First-principles data

[HSE06] Ba5Nb0.5Ta3.5O15 [P-3m1], random alloy: calculated band gap with spin-orbit coupling = 4.35 eV, calculated least direct gap = 4.45 eV, calculated gap bowing = 0.68 eV, bowing with spin-orbit coupling = 0.42 eV